Simulation summary

When electrons in LuOBr [P4/nmm] is calculated with HSE06 + SOC, the Seebeck coefficient (1e+18 cm⁻³ doping, 300 K) is -436 μV K⁻¹, the Seebeck coefficient (1e+19 cm⁻³ doping, 300 K) is -241 μV K⁻¹, the Seebeck coefficient (1e+20 cm⁻³ doping, 300 K) is -82 μV K⁻¹ and the Seebeck coefficient (1e+21 cm⁻³ doping, 300 K) is -25 μV K⁻¹. When holes in Hf3ZrS8 [R-3m] is calculated with r²SCAN + SOC (remark: The undoped crystal's own electrons and holes change the coefficient by 10 μV/K or more up to 10¹⁸ per cm³ at 900 K, and the second set's often at heavier doping and lower temperature too. Those values hang on the gap, and on giving electrons and holes the same relaxation time. r2SCAN usually makes a gap too narrow. HSE06 gives these bands a gap of 1.69 eV), the Seebeck coefficient (1e+18 cm⁻³ doping, 300 K) is 612 μV K⁻¹, the Seebeck coefficient (1e+19 cm⁻³ doping, 300 K) is 413 μV K⁻¹, the Seebeck coefficient (1e+20 cm⁻³ doping, 300 K) is 216 μV K⁻¹ and the Seebeck coefficient (1e+21 cm⁻³ doping, 300 K) is 58 μV K⁻¹. When electrons in AuInGeS3 [Cmcm] is calculated with HSE06 + SOC, the Seebeck coefficient (1e+18 cm⁻³ doping, 300 K) is -361 μV K⁻¹, the Seebeck coefficient (1e+19 cm⁻³ doping, 300 K) is -188 μV K⁻¹ and the Seebeck coefficient (1e+20 cm⁻³ doping, 300 K) is -84 μV K⁻¹. We ran HSE06 + SOC on holes in norsethite barium magnesium carbonate [R-3c, no. 167] and found that its Seebeck coefficient (1e+18 cm⁻³ doping, 300 K) is 624 μV K⁻¹, its Seebeck coefficient (1e+19 cm⁻³ doping, 300 K) is 426 μV K⁻¹, its Seebeck coefficient (1e+20 cm⁻³ doping, 300 K) is 234 μV K⁻¹ and its Seebeck coefficient (1e+21 cm⁻³ doping, 300 K) is 81 μV K⁻¹.